{"formula": "Hf5Ti5Si6", "sg": "Amm2, No. 38", "xc": "r2SCAN", "reflectivity (450 nm) [%]": 53, "reflectivity (550 nm) [%]": 54, "reflectivity (633 nm) [%]": 55, "reflectivity (650 nm) [%]": 54}
{"formula": "Sr2Pd3", "sg": "Cmce", "xc": "r2SCAN", "reflectivity (450 nm) [%]": 45, "reflectivity (550 nm) [%]": 46, "reflectivity (633 nm) [%]": 45, "reflectivity (650 nm) [%]": 46}
{"formula": "HfNi3Ga2", "sg": "P6_3/mmc, No. 194", "xc": "r2SCAN", "reflectivity (450 nm) [%]": 45, "reflectivity (550 nm) [%]": 49, "reflectivity (633 nm) [%]": 50, "reflectivity (650 nm) [%]": 50}
{"formula": "ThGaAl", "sg": "P-6m2, No. 187", "xc": "r2SCAN", "reflectivity (450 nm) [%]": 54, "reflectivity (550 nm) [%]": 54, "reflectivity (633 nm) [%]": 60, "reflectivity (650 nm) [%]": 60}
{"formula": "Pd2TiIn", "sg": "P4/mmm, No. 123", "xc": "r2SCAN", "reflectivity (450 nm) [%]": 49, "reflectivity (550 nm) [%]": 49, "reflectivity (633 nm) [%]": 54, "reflectivity (650 nm) [%]": 55}
{"formula": "La3Ru2Ge4", "sg": "C2/m, No. 12", "xc": "r2SCAN", "reflectivity (450 nm) [%]": 45, "reflectivity (550 nm) [%]": 45, "reflectivity (633 nm) [%]": 46, "reflectivity (650 nm) [%]": 46}
{"formula": "TiNb2Rh", "sg": "P4mm, No. 99", "xc": "r2SCAN", "reflectivity (450 nm) [%]": 52, "reflectivity (550 nm) [%]": 60, "reflectivity (633 nm) [%]": 65, "reflectivity (650 nm) [%]": 66}
{"formula": "MgRu2Sb2", "sg": "I4/mmm, No. 139", "xc": "r2SCAN", "reflectivity (450 nm) [%]": 37, "reflectivity (550 nm) [%]": 46, "reflectivity (633 nm) [%]": 51, "reflectivity (650 nm) [%]": 51}
{"formula": "Pd9PtZn2", "sg": "P4/mmm, No. 123", "xc": "r2SCAN", "reflectivity (450 nm) [%]": 61, "reflectivity (550 nm) [%]": 67, "reflectivity (633 nm) [%]": 72, "reflectivity (650 nm) [%]": 72}
{"formula": "Sc3Mg2Pd4", "sg": "P-3m1, No. 164", "xc": "r2SCAN", "reflectivity (450 nm) [%]": 41, "reflectivity (550 nm) [%]": 43, "reflectivity (633 nm) [%]": 55, "reflectivity (650 nm) [%]": 57}
{"formula": "Nb2WZn", "sg": "P4/mmm, No. 123", "xc": "r2SCAN", "reflectivity (450 nm) [%]": 56, "reflectivity (550 nm) [%]": 56, "reflectivity (633 nm) [%]": 60, "reflectivity (650 nm) [%]": 59}
{"formula": "ThCu4Si3", "sg": "P4/mmm", "xc": "r2SCAN", "reflectivity (450 nm) [%]": 54, "reflectivity (550 nm) [%]": 49, "reflectivity (633 nm) [%]": 47, "reflectivity (650 nm) [%]": 46}
{"formula": "Ba4HfNb9O18", "sg": "P4/mmm, No. 123", "xc": "r2SCAN", "reflectivity (450 nm) [%]": 23, "reflectivity (550 nm) [%]": 37, "reflectivity (633 nm) [%]": 35, "reflectivity (650 nm) [%]": 34}
{"formula": "Hf2Ni3Si4", "sg": "Cmce, No. 64", "xc": "r2SCAN", "reflectivity (450 nm) [%]": 45, "reflectivity (550 nm) [%]": 47, "reflectivity (633 nm) [%]": 49, "reflectivity (650 nm) [%]": 49}
{"formula": "Ta3InC2", "sg": "P63/mmc", "xc": "r2SCAN", "reflectivity (450 nm) [%]": 59, "reflectivity (550 nm) [%]": 61, "reflectivity (633 nm) [%]": 53, "reflectivity (650 nm) [%]": 54}
{"formula": "Nb3Pd", "sg": "Cmmm, No. 65", "xc": "r2SCAN", "reflectivity (450 nm) [%]": 57, "reflectivity (550 nm) [%]": 64, "reflectivity (633 nm) [%]": 69, "reflectivity (650 nm) [%]": 68}